- CuScCl4 (Cmcm): r2SCAN net moment per formula unit 0.00 μB
- rhombohedral KNi3TlS2 (#166): r2SCAN+rVV10 net moment per formula unit 0.03 μB
- K6CdTe4 (P63mc): r2SCAN net moment per formula unit 0.00 μB
- H2NiO2 (C2/m): LDA net moment per formula unit 0.00 μB
- rhombohedral La2FeCoO6 (#148): AM05 net moment per formula unit 5.0 μB
- triclinic MoGe4P4 (#2): r2SCAN+rVV10 net moment per formula unit 0.00 μB
- tetragonal ZnNi2O4 (#88): r2SCAN+U net moment per formula unit 2.00 μB
- monoclinic TiCu3P2 (#11): r2SCAN+rVV10 (remark: the magnetic order is undecided) net moment per formula unit 0.00 μB
- rhombohedral Pb3BeF8 (#146): r2SCAN+rVV10 net moment per formula unit 0.00 μB
- CsCoO2 (P4/nmm): HSE06 (remark: not the ground state) net moment per formula unit 4.0 μB
- LuY2PtC (Cmcm): r2SCAN (remark: the magnetic order is undecided) net moment per formula unit 0.3 μB
- rhombohedral Na3PbSb3Te7 (#146): r2SCAN+rVV10 net moment per formula unit 0.00 μB
- monoclinic Ca3P (#11): r2SCAN+rVV10 net moment per formula unit 0.00 μB
- orthorhombic Mn2Ni5Al (#69): r2SCAN net moment per formula unit 0.00 μB
- tetragonal ZrFeRh4Zn2 (#123): r2SCAN net moment per formula unit 4.3 μB
- cubic Pd3CrSe4 (#215): r2SCAN net moment per formula unit 0.00 μB
- MnRuO4 (I41md): r2SCAN net moment per formula unit 0.00 μB
- tetragonal Ba2Bi (#139): r2SCAN+rVV10 net moment per formula unit 0.00 μB
- tetragonal MnPdAl2 (#139): r2SCAN net moment per formula unit 0.00 μB
- LuIr7 (Fm-3m): r2SCAN net moment per formula unit 0.00 μB
- Fe2VAl (Fm-3m): PBEsol net moment per formula unit 0.00 μB
- trigonal PbBi4Te7 (#164): optB86b-vdW net moment per formula unit 0.00 μB
- tetragonal LuFeNO (#123): PBEsol (remark: another spin order may be lower) net moment per formula unit 3.82 μB
- trigonal Ta3Mn7FeAl (#156): r2SCAN (remark: the magnetic order is undecided) net moment per formula unit 8.90 μB